{"compound": "TcNbSi", "space_group": "P-62m", "method": "r2SCAN, harmonic", "upper edge divided by lower edge of the lowest-frequency gap in the r2SCAN phonon spectrum (set to 1 without a gap)": 1.28, "r2SCAN ZPE [meV/atom]": 44.9, "S_vib(298 K, r2SCAN) [J/(mol K)]": 76.5}
{"compound": "Al3Ga2Zn3", "space_group": "Immm", "method": "DFT (r2SCAN)", "energy above the hull (EAH) [meV/atom]": 74, "atomisation energy per atom [eV per atom]": 2.54, "electronic DOS g(EF) [per eV per atom]": 0.31, "unrenormalised electronic heat capacity coefficient [mJ/(mol K²)]": 5.84, "mass density [g cm⁻³]": 5.47}
{"compound": "fct PtCo", "system": "uniaxial strain ε = -1% along [001]", "method": "PBEsol+DMFT", "γel [mJ/(mol K²)]": 44.22}
{"compound": "PdNi6Mo", "space_group": "P4/mmm", "method": "DFT (r2SCAN)", "energy above the hull (EAH) [meV/atom]": 52, "atomisation energy per atom [eV per atom]": 4.69, "electronic DOS g(EF) [per eV per atom]": 0.57, "unrenormalised electronic heat capacity coefficient [mJ/(mol K²)]": 10.72, "mass density [g cm⁻³]": 9.91}
{"compound": "CoTi6S2", "space_group": "P-62m", "method": "DFT (r2SCAN)", "energy above the hull (EAH) [meV/atom]": 56, "atomisation energy per atom [eV per atom]": 5.15, "electronic DOS g(EF) [per eV per atom]": 0.59, "unrenormalised electronic heat capacity coefficient [mJ/(mol K²)]": 12.42, "mass density [g cm⁻³]": 5.27}
{"compound": "Ti4Cu2Co", "space_group": "R-3m", "system": "keeping the CoCu2Al4 lattice", "method": "PBEsol+DMFT", "γel [mJ/(mol K²)]": 18.949}
{"compound": "CoAg6F12", "space_group": "P-1", "method": "r2SCAN+U", "energy above the hull (EAH) [meV/atom]": 3, "electronic DOS g(EF) [per eV per atom]": 0.36, "unrenormalised electronic heat capacity coefficient [mJ/(mol K²)]": 16.3, "mass density [g cm⁻³]": 5.70}
{"compound": "Au5Cu2", "space_group": "C2/c", "method": "DFT (r2SCAN)", "energy above the hull (EAH) [meV/atom]": 29, "atomisation energy per atom [eV per atom]": 3.57, "electronic DOS g(EF) [per eV per atom]": 0.29, "unrenormalised electronic heat capacity coefficient [mJ/(mol K²)]": 4.76, "mass density [g cm⁻³]": 16.5, "formation energy with SOC [eV per atom]": -0.017}
{"compound": "Cu2BiO3", "space_group": "P21/c", "method": "DFT (r2SCAN)", "energy above the hull (EAH) [meV/atom]": 104, "atomisation energy per atom [eV per atom]": 3.93, "electronic DOS g(EF) [per eV per atom]": 0.23, "unrenormalised electronic heat capacity coefficient [mJ/(mol K²)]": 3.24, "mass density [g cm⁻³]": 7.80, "formation energy with SOC [eV per atom]": -0.755}
{"compound": "Zn6Co6Zr", "space_group": "Immm", "method": "DFT (r2SCAN)", "energy above the hull (EAH) [meV/atom]": 19, "atomisation energy per atom [eV per atom]": 3.42, "electronic DOS g(EF) [per eV per atom]": 0.39, "unrenormalised electronic heat capacity coefficient [mJ/(mol K²)]": 12.1, "mass density [g cm⁻³]": 8.15}
{"compound": "Am3Bi", "space_group": "P63/mmc", "method": "r2SCAN+rVV10", "energy above the hull (EAH) [meV/atom]": 2, "atomisation energy per atom [eV per atom]": 3.18, "electronic DOS g(EF) [per eV per atom]": 0.91, "unrenormalised electronic heat capacity coefficient [mJ/(mol K²)]": 8.60, "mass density [g cm⁻³]": 12.9, "formation energy with SOC [eV per atom]": -0.522}
{"compound": "Fe-B-Cr-Si metallic glass (16 at.% B, 6 at.% Cr and 5 at.% Si, balance Fe)", "method": "DFT (r2SCAN)", "remark": "a learned potential made the glass", "S_vib at T = 300 K [k_B per atom]": 3.07, "energy of zero-point motion [meV/atom]": 47.4}
{"compound": "AlScCu2O4", "space_group": "P-3m1", "method": "DFT (r2SCAN)", "phonon entropy Sph(50 K) [J/(mol K)]": 13.6, "phonon entropy Sph(100 K) [J/(mol K)]": 43.2, "phonon entropy Sph(200 K) [J/(mol K)]": 103.2, "phonon entropy Sph(298 K) [J/(mol K)]": 156.8, "phonon entropy Sph(600 K) [J/(mol K)]": 276.0, "phonon entropy Sph(1000 K) [J/(mol K)]": 372.8}
{"compound": "MnK6Se4", "space_group": "P63mc", "method": "r2SCAN+rVV10", "constant-volume heat capacity at 50 K [J/(mol K)]": 126, "constant-volume heat capacity at 100 K [J/(mol K)]": 216, "constant-volume heat capacity at 200 K [J/(mol K)]": 257, "constant-volume heat capacity at 298 K [J/(mol K)]": 266, "constant-volume heat capacity at 600 K [J/(mol K)]": 273, "constant-volume heat capacity at 1000 K [J/(mol K)]": 274}
{"compound": "Al2Pd8Ta", "space_group": "C2/m", "method": "DFT (r2SCAN)", "energy above the hull (EAH) [meV/atom]": 57, "atomisation energy per atom [eV per atom]": 4.96, "electronic DOS g(EF) [per eV per atom]": 0.46, "unrenormalised electronic heat capacity coefficient [mJ/(mol K²)]": 12.1, "mass density [g cm⁻³]": 11.06, "formation energy with SOC [eV per atom]": -0.596}
{"compound": "Ti2ZrScP2", "space_group": "I4mm", "method": "PBEsol+DMFT", "γel [mJ/(mol K²)]": 13.344}
{"compound": "SnInTi6", "space_group": "Pm-3", "method": "PET-OMAD-S (machine-learned potential)", "lowest optical phonon frequency at Γ (imaginary shown as negative) [cm⁻¹]": 89.10, "mean coefficient of linear thermal expansion at T = 300 K [ppm/°C]": 11.53, "Gruneisen gamma at 300 K": 1.662, "Cp (300 K) [J/(mol K)]": 192.16, "entropy at 298.15 K [J/(mol K)]": 262.32}
{"compound": "PuKTeCl2", "space_group": "Cmcm", "method": "r2SCAN+rVV10", "energy above the hull (EAH) [meV/atom]": 60, "atomisation energy per atom [eV per atom]": 3.98, "electronic DOS g(EF) [per eV per atom]": 0.07, "unrenormalised electronic heat capacity coefficient [mJ/(mol K²)]": 0.85, "mass density [g cm⁻³]": 4.92, "formation energy with SOC [eV per atom]": -2.016}
{"compound": "Si(NH3)2F4·2NH3", "space_group": "Cmce", "method": "r2SCAN+rVV10", "constant-volume heat capacity at 50 K [J/(mol K)]": 46, "constant-volume heat capacity at 100 K [J/(mol K)]": 105, "constant-volume heat capacity at 200 K [J/(mol K)]": 191, "constant-volume heat capacity at 298 K [J/(mol K)]": 242, "constant-volume heat capacity at 600 K [J/(mol K)]": 332, "constant-volume heat capacity at 1000 K [J/(mol K)]": 399}
{"compound": "GaNi9Zr2", "space_group": "P4/mmm", "method": "DFT (r2SCAN)", "energy above the hull (EAH) [meV/atom]": 15, "atomisation energy per atom [eV per atom]": 5.05, "electronic DOS g(EF) [per eV per atom]": 0.40, "unrenormalised electronic heat capacity coefficient [mJ/(mol K²)]": 11.3, "mass density [g cm⁻³]": 8.84}
{"compound": "Ba2CaCu2HgO6", "space_group": "P4/mmm", "method": "DFT (r2SCAN)", "constant-volume heat capacity at 50 K [J/(mol K)]": 65, "constant-volume heat capacity at 100 K [J/(mol K)]": 142, "constant-volume heat capacity at 200 K [J/(mol K)]": 222, "constant-volume heat capacity at 298 K [J/(mol K)]": 257, "constant-volume heat capacity at 600 K [J/(mol K)]": 287, "constant-volume heat capacity at 1000 K [J/(mol K)]": 295}
{"compound": "AlTiB4", "space_group": "P6/mmm", "method": "PBEsol+DMFT", "γel [mJ/(mol K²)]": 3.066}
{"compound": "VTiB", "space_group": "Cmcm", "method": "DFT (r2SCAN)", "energy above the hull (EAH) [meV/atom]": 63, "atomisation energy per atom [eV per atom]": 5.76, "electronic DOS g(EF) [per eV per atom]": 0.75, "unrenormalised electronic heat capacity coefficient [mJ/(mol K²)]": 5.31, "mass density [g cm⁻³]": 5.11}
{"compound": "Fe3Al", "space_group": "Fm-3m", "method": "PBEsol, harmonic, at constant volume", "harmonic lattice specific heat at 298 K computed with the PBEsol functional [J/(mol K)]": 88.4}